Calculated properties

1. antiperovskite Ti3InN, -2% biaxial strain in the (001) plane: PET-OMat-S (machine-learned potential) min. optical phonon freq. at Γ (imag. as negative) 158.6 cm^-1